DFT results

r2SCAN predicts that strontium thiogallate (SrGa2S4) in Cccm has a hole mass (along b) of 0.60 m_e, a hole mass (along a) of 1.3 m_e and a hole mass (along c) of 1.7 m_e.
r2SCAN+rVV10 predicts that Cs3Mg2CdCl9 in P-3m1 has a hole mass (in the ab plane) of 2.0 m_e and a hole mass (along c) of 2.1 m_e.
r2SCAN+U gives FeP4O12 in P2_1 a hole mass (along b) of 7.4 m_e, a hole mass (at 24° from [101]) of 17 m_e and a hole mass (at 6° from [10−1]) of 47 m_e.
r2SCAN+rVV10 predicts that Ca2SnSe3 in Immm has a hole mass (along b) of 0.11 m_e, a hole mass (along c) of 1.3 m_e and a hole mass (along a) of 4.4 m_e.